KAgTiBr6 (space group P-31c) / r2SCAN+rVV10 / abs(CQ) for Br 136 MHz / highest ν_NQR(Br) 69.4 MHz
half-Heusler YPdBi, Vac_Y / r2SCAN with HSE06 band edges / transition level ε(0/-1) measured from the VBM 0.01 eV / transition level ε(0/-1) measured down from the CBM 0.30 eV / transition level ε(-1/-2) measured from the VBM 0.04 eV / transition level ε(-1/-2) measured down from the CBM 0.27 eV / transition level ε(-2/-3) measured from the VBM 0.08 eV / transition level ε(-2/-3) measured down from the CBM 0.22 eV
HfZr2Pd4Sb4 (space group I-42m) / DFT-r2SCAN / average Bader volume of Hf 15.0 Å3 / average Bader volume of Zr 15.0 Å3 / average Bader volume of Pd 22.6 Å3 / average Bader volume of Sb 28.9 Å3
Ta2O3(SeO4)2 (space group R-3m) / DFT-HSE06 / calculated bandgap energy 4.45 eV
W2Rh5Ir (space group Amm2) / DFT-r2SCAN / bulk modulus B 324 GPa
Ti2Fe2Zn (space group Immm) / DFT-r2SCAN / wavelength at the reflectance minimum 480 nm / reflectance R(λ_dip) 52 %
SiS2-type BeBr2, for T = 600 K / r2SCAN+rVV10 / lattice thermal conductivity κL 1.2 W m-1 K-1 / isotopically pure lattice thermal conductivity 1.2 W m-1 K-1 / lattice thermal conductivity κL for 100 nm grains 1.1 W m-1 K-1 / lattice thermal diffusivity 0.80 mm²/s / volumetric heat capacity at constant volume 1.52 MJ/(m³ K) / heat-capacity-weighted anharmonic linewidth-to-frequency ratio in percent 7.1
Mn4AlSnGe (space group Cm) / DFT-r2SCAN / maximum atomic magnetic moment μ_max 3.66 μ_B / magnetization 0.00 T / unsigned degree of spin polarisation at EF 0.00 % / ferromagnetic stabilization energy relative to the lowest competing magnetic order -14 meV per magnetic atom
AgPtSe2 (space group R3m) / r2SCAN+rVV10 / formation enthalpy -0.14 eV atom⁻¹
La2O2Te (space group I4/mmm) / DFT-HSE06 / formation enthalpy -3.18 eV atom⁻¹
MnFeSc2O6 (space group P31m) / r2SCAN+U / average volume per atom 11.1 Å³ per atom
Sc3MgIn4 (space group I4/mmm) / DFT-r2SCAN / calculated bandgap energy 0.00 eV